First-principles data

We ran r2SCAN+rVV10 on Ca2YAgAsBr5 (P3m1) and found that its volume of the conventional unit cell is 589.4 Å³ and its number of atoms in the cell is 20. We ran r2SCAN+rVV10 on PrScO3 (Pnma) and found that its unit cell volume is 260.8 Å³, its number of atoms in the cell is 20 and its volume per atom is 13.04 Å³. We ran PET-OMAD-S (machine-learned potential) on half-Heusler LiAlGe and found that its cell volume (Z = 4) is 211.3 Å³. When Ag7Cd4ZnSi4S16 (P1) is calculated with r2SCANh, the unit cell volume (32 atoms) is 711.7 Å³ and the volume per atom is 22.24 Å³. When MgIr2Ga2 (P4/mbm) is calculated with OFR2, the unit-cell volume (10 atoms) is 149.0 Å³. We ran r2SCAN+rVV10 on Zr3Pt4Sb4 (I-42m) and found that its cell volume is 505.1 Å³ and its number of atoms in the cell is 22. We ran MACE-MPA-0+D3(BJ) (machine-learned potential) on lanthanum arsenate (LaAsO4) (I4_1/a) and found that its cell volume V (Z = 4) is 321.4 Å³. We ran PET-OMat-S (machine-learned potential) on CuAuSn8 (C222) and found that its unit cell volume is 511.4 Å³ and its number of atoms in the cell is 20. When Pd4Ge (P2/m) is calculated with MACE-MPA-0 (machine-learned potential), the cell volume is 81.25 Å³ and the number of atoms in the cell is 5. We ran hybrid DFT (HSE06) on Cs4CdSc2Cl12 (R-3m) and found that its unit cell volume (hexagonal axes) is 1757 Å³ and its number of formula units Z is 3. We ran MACE-MPA-0 (machine-learned potential) on sulfur (S) (Pm-3m) and found that its volume of the conventional unit cell is 17.30 Å³ and its number of atoms in the cell is 1. When SnAs (C2/m) is calculated with MACE-MPA-0+D3(BJ) (machine-learned potential), the unit cell volume is 667.9 Å³ and the number of formula units Z is 12. When rock-salt zirconium nitride is calculated with DFT (PBE), the unit-cell volume is 96.99 Å³ and the number of formula units Z is 4. When LaYSc2O6 (P4/mmm) is calculated with DFT (r2SCAN), the unit cell volume (10 atoms) is 130.4 Å³. We ran PET-OMat-S+D3(BJ) (machine-learned potential) on LiVPtZn (F-43m) and found that its unit cell volume is 208.2 Å³, its number of atoms in the cell is 16 and its volume per atom is 13.01 Å³. When BiSbTeSe2 (R3m) is calculated with r2SCAN+rVV10, the unit cell volume (hexagonal axes) is 451.2 Å³ and the number of atoms in the cell is 15. When Co2Ir3NiAl6 (Pm) is calculated with PET-OMat-S (machine-learned potential), the cell volume V (12 atoms) is 153.9 Å³ and the volume per atom is 12.83 Å³. We ran r2SCAN+rVV10 on TlRe2O8 (P-1) and found that its unit cell volume is 366.1 Å³, its number of atoms in the cell is 22 and its volume per atom is 16.64 Å³. When Ti2N2O (P-3m1) is calculated with TM, the cell volume is 50.04 Å³, the number of formula units Z is 1 and the volume per atom is 10.01 Å³. When Th2CoN3 (Immm) is calculated with MACE-MPA-0 (machine-learned potential), the unit-cell volume is 170.9 Å³ and the number of atoms in the cell is 12. We ran DFT (r2SCAN) on K2PtNpO6 (I4/mmm) and found that its unit-cell volume (Z = 2) is 320.4 Å³. When Sr2Au3 (Cmcm) is calculated with DFT (PBEsol), the volume of the conventional unit cell (20 atoms) is 528.2 Å³ and the volume per atom is 26.41 Å³. When BiSn4PTe4 (Pnma) is calculated with DFT (r2SCAN), the volume of the conventional unit cell (40 atoms) is 1292 Å³ and the volume per atom is 32.29 Å³. We ran DFT (PBEsol) on cubic perovskite BaCrO3 (Pm-3m) (remark: not the ground state) and found that its unit cell volume (5 atoms) is 58.59 Å³.